Computed values

Li2UF8 in I4/m | r2SCAN+rVV10 | unit-cell volume (Z = 2): 274.8 Å³
MgHg2Pb2Se5 in I-4m2 | PET-OMAD-S (machine-learned potential) | unit-cell volume: 635.1 Å³ | number of formula units Z: 2